First-principles data

tetragonal Ga$_{2}$ZnRuLa (space group P4/mmm)
functional: r2SCAN meta-GGA
V$_{zz}$ at the La nucleus: 1.44 ×10²¹ V/m²
lanthanum electric field gradient (EFG) asymmetry parameter: 0.00
magnitude of the La quadrupole coupling constant: 7.15 MHz
highest-frequency La NQR line: 1.53 MHz
V$_{zz}$ at the Ru nucleus: -0.61 ×10²¹ V/m²
ruthenium electric field gradient (EFG) asymmetry parameter: 0.00

Pd8Ge2Bi (space group C2/m)
functional: r2SCAN meta-GGA
V$_{zz}$ at the Ge nucleus: -2.93 ×10²¹ V/m²
germanium electric field gradient (EFG) asymmetry parameter: 0.78
magnitude of the Ge quadrupole coupling constant: 13.9 MHz
highest-frequency Ge NQR line: 2.20 MHz
V$_{zz}$ at the Bi nucleus: -32.1 ×10²¹ V/m²
bismuth electric field gradient (EFG) asymmetry parameter: 0.43

CaPdGa (space group P-62m)
functional: r2SCAN meta-GGA
V$_{zz}$ at the Ca nucleus: -1.27 ×10²¹ V/m²
calcium electric field gradient (EFG) asymmetry parameter: 0.92
magnitude of the Ca quadrupole coupling constant: 1.25 MHz
highest-frequency Ca NQR line: 0.243 MHz
V$_{zz}$ at the Ga nucleus: -2.60 ×10²¹ V/m²
gallium electric field gradient (EFG) asymmetry parameter: 0.94

tetragonal Ru$_{5}$Sc$_{2}$SiB$_{2}$ (space group P4/mbm)
functional: r2SCAN meta-GGA
V$_{zz}$ at the Sc nucleus: -3.17 ×10²¹ V/m²
scandium electric field gradient (EFG) asymmetry parameter: 0.73
magnitude of the Sc quadrupole coupling constant: 16.8 MHz
highest-frequency Sc NQR line: 3.40 MHz
V$_{zz}$ at the Si nucleus: 2.88 ×10²¹ V/m²
silicon electric field gradient (EFG) asymmetry parameter: 0.00

Pd8CuGe2 (space group Immm)
functional: r2SCAN meta-GGA
V$_{zz}$ at the Cu nucleus: 1.10 ×10²¹ V/m²
copper electric field gradient (EFG) asymmetry parameter: 0.33
magnitude of the Cu quadrupole coupling constant: 5.87 MHz
highest-frequency Cu NQR line: 2.99 MHz
V$_{zz}$ at the Ge nucleus: 1.62 ×10²¹ V/m²
germanium electric field gradient (EFG) asymmetry parameter: 0.33

monoclinic C$_{5}$H$_{3}$ClCuNS (space group P2$_{1}$/c)
functional: r2SCAN+rVV10
V$_{zz}$ at the Cl nucleus: 35.4 ×10²¹ V/m²
chlorine electric field gradient (EFG) asymmetry parameter: 0.09
magnitude of the Cl quadrupole coupling constant: 70.0 MHz
highest-frequency Cl NQR line: 35.0 MHz

orthorhombic Ru$_{4}$Mn$_{3}$V (space group Pmmm)
functional: r2SCAN meta-GGA
V$_{zz}$ at the V nucleus: 1.96 ×10²¹ V/m²
vanadium electric field gradient (EFG) asymmetry parameter: 0.17
magnitude of the V quadrupole coupling constant: 2.47 MHz
highest-frequency V NQR line: 0.527 MHz

orthorhombic AmZnFrTe$_{3}$ (space group Cmcm)
functional: r2SCAN+rVV10
V$_{zz}$ at the Fr nucleus: 9.54 ×10²¹ V/m²
francium electric field gradient (EFG) asymmetry parameter: 0.56
V$_{zz}$ at the Zn nucleus: -2.65 ×10²¹ V/m²
zinc electric field gradient (EFG) asymmetry parameter: 0.31
magnitude of the Zn quadrupole coupling constant: 7.83 MHz
highest-frequency Zn NQR line: 2.31 MHz

orthorhombic PuZnRbF$_{6}$ (space group Imma)
functional: r2SCAN+U
V$_{zz}$ at the Rb nucleus: -3.91 ×10²¹ V/m²
rubidium electric field gradient (EFG) asymmetry parameter: 0.49
magnitude of the Rb quadrupole coupling constant: 12.6 MHz
highest-frequency Rb NQR line: 6.55 MHz
V$_{zz}$ at the Zn nucleus: 6.44 ×10²¹ V/m²
zinc electric field gradient (EFG) asymmetry parameter: 0.01

ZrSbSe (space group Immm)
functional: r2SCAN meta-GGA
V$_{zz}$ at the Zr nucleus: 5.88 ×10²¹ V/m²
zirconium electric field gradient (EFG) asymmetry parameter: 0.22
magnitude of the Zr quadrupole coupling constant: 25.0 MHz
highest-frequency Zr NQR line: 7.44 MHz
V$_{zz}$ at the Sb nucleus: 25.0 ×10²¹ V/m²
antimony electric field gradient (EFG) asymmetry parameter: 0.57

Hf2TiAuN (space group P4/mmm)
functional: r2SCAN meta-GGA
V$_{zz}$ at the Ti nucleus: -8.08 ×10²¹ V/m²
titanium electric field gradient (EFG) asymmetry parameter: 0.01

rhombohedral CaRuB$_{2}$O$_{6}$ (space group R$\bar{3}$)
functional: r2SCAN meta-GGA
V$_{zz}$ at the O nucleus: 7.90 ×10²¹ V/m²
oxygen electric field gradient (EFG) asymmetry parameter: 0.94
magnitude of the O quadrupole coupling constant: 4.89 MHz
highest-frequency O NQR line: 1.31 MHz

tetragonal ordered CdTe$_{0.25}$Se$_{0.25}$S$_{0.5}$ (space group I$\bar{4}$2m)
functional: r2SCAN+rVV10
V$_{zz}$ at the Cd nucleus: 1.58 ×10²¹ V/m²
cadmium electric field gradient (EFG) asymmetry parameter: 0.81
V$_{zz}$ at the Te nucleus: 4.70 ×10²¹ V/m²
tellurium electric field gradient (EFG) asymmetry parameter: 0.00
V$_{zz}$ at the Se nucleus: 7.36 ×10²¹ V/m²
selenium electric field gradient (EFG) asymmetry parameter: 0.00

orthorhombic CrZnO$_{4}$ (space group Cmcm)
functional: r2SCAN meta-GGA
V$_{zz}$ at the Zn nucleus: -0.94 ×10²¹ V/m²
zinc electric field gradient (EFG) asymmetry parameter: 0.84
magnitude of the Zn quadrupole coupling constant: 2.78 MHz
highest-frequency Zn NQR line: 0.754 MHz
V$_{zz}$ at the Cr nucleus: 1.17 ×10²¹ V/m²
chromium electric field gradient (EFG) asymmetry parameter: 0.99